crystal & space group & theory & result \\
\hline
B13C4N13 & Cc, #9 & r2SCAN+rVV10 & cell volume (120 atoms) 1058 Å³ \\
NbV3O8 & Cmmm & PET-OMat-S (machine-learned potential) & volume of the conventional unit cell 262.6 Å³; number of formula units Z 2 \\
MoSi7Se8S7Cl & P1 & optB88-vdW & unit cell volume (Z = 1) 606.5 Å³; volume per atom 25.27 Å³ \\
La6Ir3Te & P21/m & DFT-r2SCAN & conventional cell volume (20 atoms) 617.0 Å³ \\
CoNiZn2 & P4/mmm, #123 & PET-OMat-S (machine-learned potential) & cell volume (Z = 1) 48.15 Å³ \\
nickel monoaluminide & P-6m2, #187 & DFT-PBE & unit-cell volume 25.21 Å³; number of atoms in the cell 2 \\
NaLiZnBr4 & Pna21, #33 & r2SCAN+rVV10 & unit cell volume (Z = 4) 811.2 Å³ \\
indium monoselenide & Cm, #8 & PBE+D3(BJ) & volume of the conventional unit cell (8 atoms) 234.6 Å³ \\
Mo4RuPt2Ni & Amm2, #38 & DFT-PBEsol & conventional cell volume 228.8 Å³; number of atoms in the cell 16 \\
TiZr2Al & I4/mmm, #139 & DFT-PBEsol & unit cell volume (8 atoms) 152.6 Å³ \\
Bi2IBr & C2/m, #12 & r2SCAN+rVV10 & conventional cell volume 606.7 Å³; number of formula units Z 4 \\
Fe3Ni4Ga & I4/mmm, #139 & DFT-PBEsol & unit cell volume (Z = 2) 175.7 Å³ \\
Sr3GaNbO7 & I4mm & MACE-MPA-0 (machine-learned potential) & unit cell volume 342.6 Å³; number of atoms in the cell 24; volume per atom 14.27 Å³ \\
W2ReS6O3 & Cmmm, #65 & DFT-PBE & unit cell volume 541.2 Å³; number of atoms in the cell 24 \\
Rb2SBr4 & I4/mmm, #139 & DFT (LDA) & cell volume 474.0 Å³; number of formula units Z 2 \\
BaAg2Ge2 & I4/mmm & DFT-r2SCAN & cell volume (Z = 2) 229.9 Å³; volume per atom 22.99 Å³ \\
Pd12In3Sb & P4/mmm, #123 & DFT-r2SCAN & unit cell volume 256.5 Å³; number of formula units Z 1 \\
Hg2Cd4Se3Te3 & P3m1, #156 & DFT-PBEsol & cell volume 376.3 Å³; number of formula units Z 1 \\
PtCuGa & F-43m & DFT-PBEsol & unit cell volume (Z = 4) 184.9 Å³; volume per atom 15.41 Å³ \\
Ru2CuAl2 & I4mm, #107 & DFT-r2SCAN & unit-cell volume 130.6 Å³; number of atoms in the cell 10 \\
Ni2RuWRe2O12 & Cmmm, #65 & DFT-r2SCAN & unit cell volume (Z = 2) 384.5 Å³; volume per atom 10.68 Å³ \\
TaVP2 & C2, #5 & PET-OMAD-S (machine-learned potential) & unit cell volume 343.2 Å³; number of atoms in the cell 24 \\
Rb2NaBP2 & C2/m, #12 & r2SCAN+rVV10 & cell volume (24 atoms) 688.8 Å³ \\
Pt6HgSn & R-3m & SevenNet-l3i5 (machine-learned potential) & unit cell volume (hexagonal axes) 407.9 Å³; number of formula units Z 3 \\
TiMo3C4 & R3m, #160 & DFT-r2SCAN & unit cell volume (hexagonal axes) 243.8 Å³; number of formula units Z 3; volume per atom 10.16 Å³ \\
YPd2Cd & Fm-3m, #225 & DFT-r2SCAN & unit cell volume (16 atoms) 305.3 Å³ \\
Li3Cu2Ag4Al3 & I4/mmm & DFT-r2SCAN & cell volume V 348.2 Å³; number of formula units Z 2 \\
SrZrN2 & R-3m & DFT-r2SCAN & volume of the conventional unit cell (hexagonal axes, 12 atoms) 175.0 Å³ \\
C20H28MnNa2O26 & C2/m & r2SCAN+U+rVV10 & volume of the conventional unit cell (Z = 2) 1431 Å³; volume per atom 9.290 Å³ \\
Ba2ScBiO6 & P4/mmm, #123 & DFT-PBE & unit cell volume 153.6 Å³; number of formula units Z 1; volume per atom 15.36 Å³ \\
Bi8GeV7O32 & P1, #1 & DFT-r2SCAN & unit-cell volume 1270 Å³; number of atoms in the cell 96; volume per atom 13.23 Å³ \\
InGa3P2As2 & Pm, #6 & DFT-r2SCAN & volume of the conventional unit cell 182.5 Å³; number of formula units Z 1 \\